Calculated properties

| Compound | Symmetry | System | Theory | Grain-interior phonon thermal conductivity parallel to a at 100 nm grain size [W/m·K] | κL ∥ b (within one 100 nm grain) [W/m·K] | κL along c in a single 100 nm grain [W/m·K] |
|---|---|---|---|---|---|---|
| Ba3Mn2O8 | R-3m | at 300 K | r2SCAN+U | 0.86 | 0.86 | 1.0 |
| SeO2 | P212121 | at 300 K | r2SCAN+rVV10 | 2.5 | 1.1 | 1.6 |